Computed values

| Crystal | Symmetry | System | Functional | Remark | Result | measured |
|---|---|---|---|---|---|---|
| LaTa2Ge2C | P4/mmm | - | optB86b-vdW | - | near-Fermi-level density of states (DOS, window half-width ≈ 0.4 eV) 0.552 states/eV per atom | - |
| NbO-type molybdenum mononitride | - | (111) surface, terminated by half a plane of N over Mo | r2SCAN meta-GGA | - | electron work function 5.13 eV | MoN (phase not stated): work function = 5.33 eV (capacitor top electrode material) |
| Al0.1875Ga0.8125P/AlP on In0.1875Ga0.8125P(001) | - | - | HSE06 + SOC | - | conduction-band edge of AlP above that of Al0.1875Ga0.8125P -0.425 eV; valence-band edge of Al0.1875Ga0.8125P above that of AlP 0.515 eV; calculated band gap of Al0.1875Ga0.8125P 2.054 eV; calculated band gap of AlP 2.144 eV | - |
| RbPrO2 | R-3m | - | mBEEF | - | net magnetic moment μ 0.50 μB per atom | - |
| C6H8B2O4 | P-1 | - | r2SCAN+rVV10 shifted to the HSE06 gap | - | static index of refraction (electronic only) 1.76; ε_∞ 3.11; index of refraction at 589 nm 1.81; birefringence in the long-wavelength limit 0.389; Δn(589 nm) 0.442; Abbe no. 21 | - |
| FeCo3 | Pmma | - | r2SCAN meta-GGA | - | net magnetic moment μ 2.15 μB per atom | - |
| Ca4Nb2O9 | P2_1/c | lithium on the calcium site (Li_Ca), site 4e at 0.38 0.02 0.07 | r2SCAN with HSE06 band edges | - | unpaired-electron count n_unp at a net charge of +2 1; unpaired-electron count n_unp at a net charge of +1 0.00; unpaired-electron count n_unp at a net charge of 0 1; unpaired-electron count n_unp at a net charge of -1 0.00 | - |
| Tl2NiPd3Se6 | P-3m1 | - | HSE06 hybrid DFT | - | calculated smallest direct gap 0.55 eV; calculated band-gap energy (incl. SOC) 0.47 eV; calculated lowest direct bandgap including spin-orbit interaction 0.49 eV | - |
| Ta2GaC(0001) on xenon(111) | - | - | r2SCAN+rVV10 with HSE06 band edges | this method failed a lab check: a barrier's change between two metals on one substrate | n-type SBH 3.53 eV; p-type SBH 3.44 eV | - |
| Sr3In2Ge4 | C2/m | - | r2SCAN meta-GGA | - | real permittivity ε′ at 633 nm 14; Im(ε) at 633 nm 20 | - |
| HfTiGe4 | Amm2 | +2.4% biaxial strain in the (001) plane | DFT (PBEsol) | - | lowest zone-center optical phonon frequency (negative if imaginary) 87.05 cm-1 | - |
| TlPaVO5 | C2/c | - | r2SCAN meta-GGA | - | formation energy per atom -2.77 eV per atom | - |
| HfZrNi2Si2Ge2 | Pm | 2 + 2 superlattice | HSE12 | - | near-Fermi-level density of states (DOS, window half-width ≈ 0.4 eV) 0.386 states/eV per atom | - |
| Ca3Au2Ge4 | C2/m | - | r2SCAN meta-GGA | - | C46 -8.5 GPa | - |
| BaSiS3 | C2/c | - | r2SCAN and r2SCAN+rVV10 | - | highest polar LO phonon frequency 640 cm-1 | - |
| V3Mo3Ge2 | Pmm2 | - | MACE-MPA-0 (machine-learned potential) | without LO-TO splitting | ω_max(Γ) 254 cm-1 | - |